Calculated properties

MACE-MPA-0 (machine-learned potential) run on tetragonal Mg2SnSiP4 (I-4, no. 82) finished: unit cell volume = 370.7 Å³, number of formula units Z = 2
PBEsol run on orthorhombic Cu2GeS2Te (Imm2, no. 44) finished: unit cell volume = 245.8 Å³, number of formula units Z = 2
PET-OMat-S (machine-learned potential) run on orthorhombic Al2PAs (Pmn21, no. 31) finished: unit cell volume (8 atoms) = 177.1 Å³
LDA run on cubic Ba3MgO (Pm-3m, no. 221) finished: unit cell volume = 160.7 Å³, number of atoms in the cell = 5
LDA run on Li2H2OS (Pm) finished: unit cell volume (Z = 1) = 60.50 Å³
PBEsol run on hexagonal MnAl2Sn (P63/mmc, no. 194) finished: unit cell volume = 129.0 Å³, number of formula units Z = 2
EAM (force field) run on hexagonal Ni8CuAu3 (P-6m2, no. 187) finished: unit cell volume = 154.6 Å³, number of atoms in the cell = 12
PET-OMat-S (machine-learned potential) run on ErTiSi (P4/nmm) finished: unit cell volume = 120.7 Å³, number of formula units Z = 2, volume per atom = 20.12 Å³